{"formula": "Cs2TeI4Cl2", "sg": "C2/m", "xc": "r²SCAN", "cell volume V (Z = 2) [Å³]": 773.5}
{"formula": "tetragonal Cu2CdSnTe4 (copper cadmium tin telluride)", "sg": "I-42m, tetragonal", "xc": "r2SCAN+rVV10", "cell volume V (Z = 2) [Å³]": 475.5}
{"formula": "Sc2Ir5SnSi2", "sg": "P4/mbm", "xc": "r²SCAN", "cell volume V [Å³]": 314.6, "number of atoms in the cell": 20}
{"formula": "trigonal LiHf3Se6 (lithium hafnium selenide)", "sg": "P-3m1, trigonal", "xc": "rev-vdW-DF2", "cell volume V (10 atoms) [Å³]": 226.5}
{"formula": "orthorhombic intermetallic Fe2CoPd", "sg": "Pmma, orthorhombic", "xc": "GGA-PBEsol", "cell volume V [Å³]": 194.0, "number of formula units Z": 4}
{"formula": "tetragonal intermetallic BaAlAu2Zn", "sg": "I-4m2, tetragonal", "xc": "MACE-MPA-0 (machine-learned potential)", "cell volume V [Å³]": 236.9, "number of formula units Z": 2, "volume per atom [Å³]": 23.69}
{"formula": "rhombohedral CdSnO3 (cadmium metastannate)", "sg": "R32, rhombohedral", "xc": "r²SCAN", "cell volume V (hexagonal axes, Z = 6) [Å³]": 386.7}
{"formula": "KAsF6", "sg": "R-3", "xc": "r²SCAN", "cell volume V (hexagonal axes) [Å³]": 331.2, "number of formula units Z": 3}